Calculated properties

When AlB [R3̄m] is calculated with r²SCAN, the conventional cell volume (hexagonal axes) is 630.6 Å³, the number of atoms in the cell is 60 and the volume per atom is 10.51 Å³. We ran r²SCAN+rVV10 on C₁₈H₁₈INOS [P1̄] and found that its conventional cell volume is 831.2 Å³, its number of atoms in the cell is 80 and its volume per atom is 10.39 Å³. We ran PBEsol on GaNaSe₂ [I4̄2d] and found that its conventional cell volume (16 atoms) is 417.1 Å³. When CuScOSe [Pmm2] is calculated with r²SCAN, the conventional cell volume (4 atoms) is 64.40 Å³. We ran HSE06 on Be₂Ge [Fm3̄m] and found that its conventional cell volume (Z = 4) is 153.7 Å³ and its volume per atom is 12.80 Å³. When Ni₄ScAs₂ [P4₂/mnm] is calculated with r²SCAN, the conventional cell volume (14 atoms) is 184.2 Å³ and the volume per atom is 13.16 Å³. We ran HSE06 on MgBaAsF [P4/nmm] and found that its conventional cell volume is 186.1 Å³ and its number of atoms in the cell is 8. When SrBaGe [F4̄3m] is calculated with AM05, the conventional cell volume is 474.1 Å³ and the number of formula units Z is 4.